- C15 Co2Nb (space group No. 227): HSE12s lowest optical phonon at the zone centre (negative if imaginary) 91.83 cm⁻¹